monoclinic Ag1 Cr1 O6 Te1 in Cc, No. 9 was studied in r2SCAN and HSE06, where its maximum polar-mode LO frequency ωLO equals 725 cm⁻¹.
V2Ni9Sb in P4/mmm was studied in r²SCAN, where its Fermi-level DOS projected onto V 3d orbitals (per eV per V atom) equals 1.67, its Fermi-level DOS projected onto Ni 3d orbitals (per eV per Ni atom) equals 0.60, its Fermi-level DOS projected onto Sb 5s orbitals (per eV per Sb atom) equals 0.011 and its Fermi-level DOS projected onto Sb 5p orbitals (per eV per Sb atom) equals 0.63.
Within r2SCAN+rVV10, rhombohedral As1 Ba6 P3 in R3, No. 146 (at 600 K) is found to have a phononic part of the thermal conductivity of 0.64 W/m·K, a monoisotopic lattice thermal conductivity of 0.64 W/m·K, a lattice thermal conductivity at a grain size of 100 nm of 0.54 W/m·K, a thermal diffusivity of the lattice of 0.64 mm²/s, a constant-volume volumetric heat capacity ρc_v of 0.99 MJ/(m³ K) and a mode-heat-capacity-weighted average anharmonic linewidth as a percentage of frequency of 6.6.
orthorhombic N3 V1 Zn2 in Cmc2₁, No. 36 was studied in r²SCAN (remark: signs depend on the cell's orientation), where its lattice-mediated part of the Pockels coefficient r33 equals -3.05 pm/V, its lattice-mediated part of the Pockels coefficient r42 equals 1.07 pm/V, its lattice-mediated part of the Pockels coefficient r23 equals 0.88 pm/V, its lattice-mediated part of the Pockels coefficient r51 equals 0.30 pm/V and its lattice-mediated part of the Pockels coefficient r13 equals -0.64 pm/V.
tetragonal Al1 Ba1 Si2 Zn1 in I4̄m2, No. 119 was studied in r²SCAN, where its incompressibility equals 65 GPa.
Within r2SCAN+U, a randomly substituted solid solution of Mo₀.₇₅Sn₀.₂₅O₂ in P4₂/mnm, No. 136 is found to have a mixing energy per atom (ΔE_mix) of 13.3 meV atom⁻¹, a regular solution parameter Ω of 0.214 eV per shared site, a net spin magnetic moment per atom of 0.50 μ_B/atom, a crystallographic density Dx of 6.31 g/cm³ and a departure of the cell volume from Vegard's law (positive if larger) of 0.2 %.
Ba5Mg4Ag4 in I4/m was studied in r²SCAN, where its interband ε2 at 3 eV equals 6.5 and its interband ε2 at 5 eV equals 2.9.
rhombohedral La2 Ru1 Se1 in R3̄m, No. 166 was studied in MACE-MPA-0 (machine-learned potential), where its incompressibility equals 62 GPa.
rhombohedral Ga2 I6 Sr1 in R3, No. 146 was studied in r2SCAN+rVV10 shifted to the HSE06 gap, where its zero-frequency electronic refractive index equals 2.07, its high-frequency dielectric constant ε∞ equals 4.30, its RI at 589 nm equals 2.17, its long-wavelength Δn equals 0.053, its 589 nm birefringence equals 0.031 and its Abbe number Vd equals 14.
Within r²SCAN, cubic Ag4 O19 Ru6 in I23, No. 197 is found to have an average Bader charge of Ag of 0.92 e, an average Bader charge of Ru of 2.16 e and an average Bader charge of O of -0.88 e.
monoclinic Br3 Te1 in Cm, No. 8 (at 0.5 GPa) was studied in PET-OMat-S+D3(BJ) (machine-learned potential), where its lowest optical phonon frequency at Γ (imaginary shown as negative) equals 30.71 cm⁻¹.
Se vacancy in TlCuThSe3 in Cmcm (site 8f at 0 0.37 0.57, in the growth that favours it most) was studied in r2SCAN+rVV10 with HSE06 band edges (remark: further charges may be stable), where its formation energy with the Fermi level at midgap equals 2.93 eV.
CsCl-type ZrZn was studied in HSE06 + SOC, where its undoped conductivity σ divided by scattering time τ at room temperature equals 81 ×10¹⁸ per Ω m s, its undoped conductivity σ divided by scattering time τ at 600 K equals 92 ×10¹⁸ per Ω m s and its undoped conductivity σ divided by scattering time τ at 900 K equals 110 ×10¹⁸ per Ω m s.
a-SiC:H (26 at.% Si, 45 at.% C and 29 at.% H, ρ = 1.862 g/cm³) was studied in r2SCAN+rVV10 (remark: a learned potential made the glass), where its elastic modulus equals 111.196 GPa, its mean bond length ⟨d⟩ equals 1.847 angstrom, its formation energy per atom (E_form) equals 0.144 eV atom⁻¹ and its pressure P equals -2.160 GPa.
Within r²SCAN, tetragonal Co2 Ga1 Nb2 Sb1 in I4̄2d, No. 122 is found to have a cell volume per atom of 16.4 A^3/atom.
Within RPBE, the (100) face of monoclinic Pd5 S2 in C2/c, No. 15 is found to have a DFT-RPBE adsorption energy E_ads of H of -0.09 eV.
tetragonal Ge2 Pd4 Y1 in P4₂/mnm, No. 136 was studied in r²SCAN, where its occupation n_4p per Ge atom equals 2.9 and its centre of gravity of the occupied Ge 4p states with respect to the Fermi energy equals -3.82 eV.
Measurements on Se1 Zn1 (F-43m) find a band gap of 2.58 eV (298 K). Se1 Zn1 was studied in GGA-PBEsol, where its computed band-gap energy equals 1.23 eV.
Within r2SCAN+rVV10, monoclinic C₁₅H₂₀Cl₂NRh in P2₁/m, No. 11 is found to have a ΔE_hull of 113 meV atom⁻¹, a cohesive energy Ec of 4.66 eV atom⁻¹ and a crystallographic density Dx of 1.76 g/cm³.
Within r²SCAN, Ca2FeAgN in P4/mmm is found to have a real dielectric function ε1(633 nm) of 8.4 and an optical dielectric constant (imaginary part, 633 nm) of 15.
Within HSE, Cu5Si in Cmmm is found to have a computed band-gap energy of 0.00 eV.
Within r²SCAN, orthorhombic Au1 Mg8 Zn2 in Immm, No. 71 is found to have a resistivity–mean free path product along the worst axis of 16.1 ×10⁻¹⁶ Ω m².
α-Li₃N(112̄0) with an orthorhombic CoGe₂(110) overlayer, coincidence cell 2 was studied in r2SCAN+rVV10 with HSE06 band edges (remark: this method failed a lab check: a barrier's change between two metals on one substrate), where its barrier height ΦBn equals 0.647 eV and its barrier height ΦBp equals 1.36 eV.
Within r2SCAN+rVV10, a-GeTeS (atomic ratio Ge:Te:S = 27:23:50) (remark: a learned potential made the glass; this method failed its lab check; its conductivities tend to be low) is found to have an Allen-Feldman thermal conductivity at room temperature of 0.154 W/m·K and a Dth at room temperature of 0.127 mm²/s.
rhombohedral Co1 Ge1 Sr2 in R3m, No. 160 (-2% uniaxial strain along [0001]) was studied in r²SCAN (remark: doubtful), where its avg. Fermi velocity vF equals 2.893 10⁵ m/s.
GaTiSbO6 in P42nm was studied in r²SCAN, where its incompressibility equals 221 GPa.
Within r²SCAN, orthorhombic Nb1 P1 Se1 in Immm, No. 71 is found to have an average Bader charge of Nb of 1.51 e, an average Bader charge of P of -0.73 e and an average Bader charge of Se of -0.78 e.
Within HSE06 + SOC, holes in Pb2PdBr6 in P21/c is found to have a (S²σ/τ)_max at room temperature of 7.2 ×10¹⁰ W/(m K² s), a (S²σ/τ)_max at T = 600 K of 9.5 ×10¹⁰ W/(m K² s) and a (S²σ/τ)_max at T = 900 K of 10 ×10¹⁰ W/(m K² s).
Electrons in Pt2SeS in P-4m2 was studied in r2SCAN + SOC (remark: The undoped crystal's own electrons and holes change the coefficient by 10 μV/K or more up to 10¹⁹ per cm³ at 600 K and up to 10¹⁹ at 900 K, and the second set's often at heavier doping and lower temperature too. Those values hang on the gap, and on giving electrons and holes the same relaxation time. r2SCAN usually makes a gap too narrow. HSE06 gives these bands a gap of 1.38 eV), where its Seebeck coefficient S at T = 600 K and doping concentration 1e+18 cm⁻³ equals -162 uV/K, its Seebeck coefficient S at T = 600 K and doping concentration 1e+19 cm⁻³ equals -366 uV/K, its Seebeck coefficient S at T = 600 K and doping concentration 1e+20 cm⁻³ equals -198 uV/K and its Seebeck coefficient S at T = 600 K and doping concentration 1e+21 cm⁻³ equals -83 uV/K.
triclinic C₂₀H₁₂FeN₈Pt in P1̄, No. 2 was studied in r2SCAN+rVV10, where its electron effective mass me* (4° off the b-axis) equals 9.8 m_0.
rhombohedral Al7 Au3 Dy1 in R3̄c, No. 167 was studied in r²SCAN, where its incompressibility equals 114 GPa.
Within HSE, the O self-interstitial next to the O self-interstitial in Hf1 O4 Zr1 in Pc, No. 7 (an ordered alloy) (remark: the host may rearrange around O_i–O_i(+4); O_i–O_i(+4) may not be converged) is found to have a metastable charge-state transition level (4+/3+) referenced to the VBM of 1.18 eV and a metastable charge-state transition level (4+/3+) under the CBM of 4.41 eV.